compound & symmetry & system & method & remark & result \\
\hline
MgNb$_{3}$O$_{8}$ & Cm & - & DFT (r2SCAN) & - & B/G 2.87; speed of sound (longitudinal) 6.83 km s⁻¹; transverse elastic wave velocity v$_{t}$ 3.33 km s⁻¹; mean sound velocity v$_{m}$ 3.75 km s⁻¹; Debye temperature T$_{D}$ 470 K; glass limit of κ$_{lat}$ 1.3 W/mK \\
tetragonal Ca$_{2}$ZnN$_{2}$(001)/orthorhombic barium titanate (100) interface & - & - & r²SCAN+rVV10 & - & work per unit area to separate the interface into two free surfaces 1.53 J/m2; shortest film–substrate distance 1.90 angstrom; interface dipole Δ -3.17 eV \\
HfZrCuIn & P4mm & - & DFT (r2SCAN) & - & Zr quadrupolar coupling magnitude 9.29 MHz; highest Zr NQR frequency 2.79 MHz; zz component of the Cu electric-field-gradient tensor in its principal axis system -0.08 ×10²¹ V/m²; (V$_{xx}$ − V$_{yy}$)/V$_{zz}$ at the Cu site 0.00; Cu quadrupolar coupling magnitude 0.413 MHz; highest Cu NQR frequency 0.207 MHz \\
CrFeP$_{2}$ & Pmn2$_{1}$ & - & DFT (r2SCAN) & - & average Bader volume of Cr 9.1 Å^3; average Bader volume of Fe 10.0 Å^3; average Bader volume of P 15.2 Å^3 \\
Na$_{2}$AgF$_{6}$ & P2$_{1}$/c & - & DFT (r2SCAN) & - & stiffness coefficient c$_{46}$ 2.1 GPa \\
ScCo$_{2}$Pb & Fm$\bar{3}$m & - & PBEsol+DMFT & - & largest long-lived d-shell local moment in the paramagnetic state 0.566 μB; largest instantaneous d-shell magnetic moment 1.456 μB; quasiparticle mass renormalization 2.264 \\
rock-salt BaO & Fm$\bar{3}$m & +1.6% uniaxial strain along [001] & DFT (PBEsol) & - & lowest ω$_{opt}$(Γ) (< 0 if imaginary) -53.20 1/cm \\
Ba$_{3}$GaBi & C2/m & - & r²SCAN+rVV10 & metallic, and in good metals electrons carry most of the heat & B/G 2.10; speed of sound (longitudinal) 2.48 km s⁻¹; transverse elastic wave velocity v$_{t}$ 1.34 km s⁻¹; mean sound velocity v$_{m}$ 1.50 km s⁻¹; Debye temperature T$_{D}$ 128 K; glass limit of κ$_{lat}$ 0.24 W/mK \\
ScPdAl$_{4}$ & Cmcm & - & DFT (r2SCAN) & - & L* (CIELAB colour) 82; a* (CIELAB colour) -1; colour coordinate b* 0.00; CIELAB chroma 1 \\
Ba$_{2}$TiSnO$_{6}$ & Fm$\bar{3}$m & interstitial H (H$_{i}$) & r²SCAN with HSE06 band edges & further charges may be stable & PL band width W(300 K) for hole capture by the 0 state 0.66 eV \\
AgCd2InSe4 & I-42m & - & r²SCAN+rVV10 & - & bulk modulus 54 GPa \\
TiNbAuZn & Pmmm & - & DFT (r2SCAN) & - & wavelength of the reflectance dip 480 nm; reflectance at the local minimum of the reflection spectrum 47 % \\
LaFeHf$_{2}$N$_{4}$ & Cmcm & - & DFT (r2SCAN) & - & zz component of the La electric-field-gradient tensor in its principal axis system -10.6 ×10²¹ V/m²; (V$_{xx}$ − V$_{yy}$)/V$_{zz}$ at the La site 0.74; La quadrupolar coupling magnitude 52.9 MHz; highest La NQR frequency 10.7 MHz; zz component of the Fe electric-field-gradient tensor in its principal axis system 1.51 ×10²¹ V/m²; (V$_{xx}$ − V$_{yy}$)/V$_{zz}$ at the Fe site 0.27 \\
LaCoIn$_{5}$ & P4/mmm & - & DFT (r2SCAN) & - & magnetic moment per atom 0.00 Bohr magnetons per atom \\
Sr2GaOsO6 & R-3 & - & hybrid DFT (HSE06) & - & magnetic moment per atom 0.15 Bohr magnetons per atom \\
MgHgTe2 & R3m & - & strained cells' stresses (r²SCAN+rVV10) & - & P-wave modulus M as provided to AMSET 58 GPa \\
monoclinic gallium oxide (100) covered by kesterite Cu$_{2}$ZnGeTe$_{4}$(100), coincidence cell 2 & - & - & r²SCAN+rVV10 with HSE06 band edges & - & band offset VBM(Cu$_{2}$ZnGeTe$_{4}$) − VBM(Ga$_{2}$O$_{3}$) 3.04 eV; band offset CBM(Cu$_{2}$ZnGeTe$_{4}$) − CBM(Ga$_{2}$O$_{3}$) -0.740 eV \\
Ga$_{3}$GeSbAs$_{2}$ & Imm2 & - & hybrid DFT (HSE06) & - & calculated band gap E$_{g}$ 0.65 eV \\
alpha-Al$_{2}$O$_{3}$ & R$\bar{3}$c & pair made of a Ca substitutional on Al and a C substitutional on Al (Ca$_{Al}$–C$_{Al}$) & PBE0 & - & E(+/0) - E$_{VBM}$ 1.42 eV; E(0/-) - E$_{VBM}$ 5.64 eV; E(-/2-) - E$_{VBM}$ 5.79 eV; E(2-/3-) - E$_{VBM}$ 6.70 eV \\
Na4CdPt3O8 & C2/m & - & DFT (r2SCAN) & - & Cd 4d electron count per atom (filled states) 9.9; occupied Cd 4d band center relative to the valence band maximum -7.98 eV; Pt 5d electron count per atom (filled states) 7.9; occupied Pt 5d band center relative to the valence band maximum -3.33 eV; O 2p electron count per atom (filled states) 5.0; occupied O 2p band center relative to the valence band maximum -3.92 eV \\
Mn2VO6 & P42/mnm & - & r²SCAN+U & - & first-order pressure coefficient of the electronic gap 15.9 meV/GPa; calculated volumetric deformation potential of the energy gap -3.73 eV; calculated rate of change of the minimum vertical gap with the natural logarithm of volume -4.71 eV; logarithmic volume derivative of the magnetic moment 0.67; B 235 GPa \\
Si5C3Ge2 & Imm2 & - & SevenNet-l3i5 (machine-learned potential) & - & V/N 13.9 Å^3/atom \\
Fe$_{2}$Co$_{13}$ & P$\bar{1}$ & - & r²SCAN+DMFT at 600 K with a fixed double counting, paramagnetic & - & E$_{g}$ (DMFT, paramagnetic) 0.0 eV; largest equal-time local moment along one axis in DMFT 2.29 μB; max. long-lived local moment m$_{z}$ (DMFT, PM phase) 1.56 μB \\
Ca$_{5}$LaMg$_{6}$ & Immm & - & DFT (r2SCAN) & - & imaginary part of the interband dielectric function at 3 eV 6.9; imaginary part of the interband dielectric function at 5 eV 2.3 \\
Bi7Ge8NbTe20 & Cm & - & r²SCAN+rVV10 & - & formation energy from the elements -0.15 eV atom⁻¹ \\
ScTi$_{2}$SnC & P4/mmm & - & DFT (r2SCAN) & - & Sc 3d PDOS at E$_{F}$ (states/eV/Sc atom) 0.51; Ti 3d PDOS at E$_{F}$ (states/eV/Ti atom) 1.09; Sn 5s PDOS at E$_{F}$ (states/eV/Sn atom) 0.007; Sn 5p PDOS at E$_{F}$ (states/eV/Sn atom) 0.062; C 2p PDOS at E$_{F}$ (states/eV/C atom) 0.062 \\
MgLa2Y & P4/mmm & - & DFT-LDA & - & V/N 30.9 Å^3/atom \\
bilayer of AlTe & - & - & r²SCAN+rVV10 & this method failed a lab check: work of separation & energy per unit area required to separate the layers 0.218 J/m2 \\
Sc$_{4}$Pd$_{2}$In$_{5}$ & P2/m & - & DFT (r2SCAN) & - & density of electronic states at ε$_{F}$ 0.58 per eV per atom \\
BaZnGa3 & I4mm & - & DFT (r2SCAN) & - & density of states N(E) averaged over approximately E$_{F}$ ± 0.2 eV 0.369 states/eV per atom \\
Co7Ni & Fm-3m & - & DFT (r2SCAN) & - & modulus of rigidity 91.7 GPa; tensile modulus 240 GPa; Poisson's ratio ν 0.31; density 9.09 g/cm³; B 211 GPa; universal elastic anisotropy (A$_{U}$) 2.3 \\
Na$_{5}$H$_{7}$Se$_{4}$O$_{18}$ & P$\bar{1}$ & electron transport & HSE06 with spin–orbit coupling & - & 900 K Seebeck coefficient when doped to 1e+18 carriers per cubic centimeter -564 uV/K; 900 K Seebeck coefficient when doped to 1e+19 carriers per cubic centimeter -367 uV/K; 900 K Seebeck coefficient when doped to 1e+20 carriers per cubic centimeter -180 uV/K \\